Computed values

| compound | theory | remark | ideal work of separation [J/m^2] |
|---|---|---|---|
| Ti(10-10) (P63/mmc)/NbO2(100) (I41/a) interface | r2SCAN+rVV10 | this method failed a lab check: work of separation | 4.00 |